Simulation summary

- 2-MnP4: DFT-r2SCAN heat capacity C_v at 50 K 5.0 J/(mol K), heat capacity C_v at 100 K 29.5 J/(mol K), heat capacity C_v at 200 K 77.0 J/(mol K), heat capacity C_v at 298 K 98.5 J/(mol K), heat capacity C_v at 600 K 117.5 J/(mol K), heat capacity C_v at 1000 K 122.0 J/(mol K)